Crystal & Space group & Method & Result \\
\hline
VPt$_{9}$Ga$_{2}$ & P4/mmm & DFT (r2SCAN) & B$_{0}$ 243 GPa \\
Pd$_{6}$Cu$_{2}$Zn & Fmmm & DFT (r2SCAN) & magnitude of C$_{Q}$(Zn) 3.30 MHz; max. NQR freq. (Zn) 0.988 MHz \\